WC run on Nb2SrBaO6 (No. 225) (remark: doubtful: it includes the strain energy of another functional's geometry) finished: formation energy referenced to the Pm-3m phases of BaNbO3 and SrNbO3 = 3.096 meV per atom